Computed values

1. Bi6MgO4(PO4)4 [P-1, No. 2]: r²SCAN formation energy -2.03 eV per atom
2. Li3FeAl2O6 [C2/m, No. 12]: r2SCAN+U shifted to the HSE06 gap refractive index at 589 nm (perpendicular to the ab plane) 1.78, refractive index at 589 nm (along a) 1.88, refractive index at 589 nm (along b) 1.88
3. CaPd3Al5 [Cmcm, No. 63]: r²SCAN states at the Fermi level 0.33 per eV per atom
4. Cs3KZn2Cl8 [P-3m1, No. 164]: r2SCAN+rVV10 electrons per atom (filled shells, Cl 3p) 5.7, band centre from the valence band top (filled shells, Cl 3p) -1.01 eV
5. Ca2SF2 [P-3m1, No. 164]: TASK electron effective mass 0.85 electron masses
6. ScTaS4 [C2/m, No. 12]: r2SCAN+rVV10 mean Bader basin volume (Sc) 9.8 Å³, mean Bader basin volume (Ta) 11.8 Å³, mean Bader basin volume (S) 26.4 Å³
7. GdAuAl4Ge2 [R-3m, No. 166]: r²SCAN bulk modulus 91 GPa
8. Ir2ZnSn2 [Immm], 119Sn Mössbauer spectrum: r²SCAN isomer shift against CaSnO3 or SnO2 (Sn) 1.57 mm/s, quadrupole splitting (Sn) 0.54 mm/s, field gradient Vzz (Sn) -6.50 ×10²¹ V/m², field gradient's asymmetry (Sn) 0.12
9. Sc3Rh4Bi [R-3m, No. 166]: r²SCAN bulk modulus 140 GPa
10. K4P2O6·4H2O [Cc]: r2SCAN+rVV10 formation energy -1.73 eV per atom
11. Bi3ScS6 [P21/m, No. 11], mobile electrons: HSE06 + SOC Seebeck coefficient at 900 K (doping 1e+18 per cm³) -583 μV/K, Seebeck coefficient at 900 K (doping 1e+19 per cm³) -413 μV/K, Seebeck coefficient at 900 K (doping 1e+20 per cm³) -221 μV/K, Seebeck coefficient at 900 K (doping 1e+21 per cm³) -45 μV/K
12. Na8TiP4 [Fd-3m, No. 227]: r²SCAN computed band gap 1.73 eV
13. Li4SmY3Te8 [R-3m]: r2SCAN+rVV10 (remark: 4f levels left out) computed band gap with spin-orbit coupling 0.92 eV
14. CsLa(SO4)2 [P21/c]: r²SCAN quadrupole coupling size (La) 30.8 MHz, highest NQR line (La) 6.30 MHz
15. CoCrO4 [C2/c, No. 15]: PBEsol+DMFT largest lasting moment of a d shell in the paramagnet 2.758 μB, largest instantaneous moment of a d shell 2.815 μB
16. scheelite-type CaMoO4 [I41/a, No. 88], calcium-on-molybdenum antisite, under the most favorable growth conditions for the defect: r2SCAN with HSE06 band edges formation energy with Fermi level at valence band top (charge +1) 3.65 eV, formation energy with Fermi level at valence band top (charge 0) 5.58 eV, formation energy with Fermi level at valence band top (charge -1) 7.57 eV
17. BaMg3Al [P21/m]: r²SCAN width of hyperbolic range 0.00 eV, mean interband ε2 from 800 to 2500 nm 36
18. Ag5Te2Se2 [C2/m, No. 12]: r2SCAN+rVV10 states at the Fermi level 0.32 per eV per atom
19. BiScCl6 [C2, No. 5]: HSE computed least direct gap 4.94 eV, computed band gap with spin-orbit coupling 3.79 eV, computed least direct gap with spin-orbit coupling 3.87 eV
20. Cr2IrAu5 [I4/mmm, No. 139]: r²SCAN volume 16.3 Å³ per atom
21. Zr2NiPdCu2Ga2 [P-4m2]: r²SCAN nearest neighbours (Zr–Cu) 2.65 Å, nearest neighbours (Zr–Ni) 2.65 Å, nearest neighbours (Cu–Ga) 2.66 Å, nearest neighbours (Ni–Ga) 2.66 Å, nearest neighbours (Pd–Ga) 2.72 Å
22. K3ScV2O8 [P-3m1, No. 164]: r²SCAN density 3.06 g/cm³, energy above competing phases -32 meV/atom, cohesive energy 5.55 eV/atom
23. Rb3ScCr2Se6 [C2/m, No. 12]: r2SCAN+rVV10 mean Bader basin volume (Rb) 26.4 Å³, mean Bader basin volume (Sc) 10.8 Å³, mean Bader basin volume (Cr) 11.2 Å³, mean Bader basin volume (Se) 31.8 Å³
24. MgCdMnTe3 [P3m1, No. 156]: r2SCAN+rVV10 electrons per atom (filled shells, Te 5p) 5.1, band centre from the valence band top (filled shells, Te 5p) -1.97 eV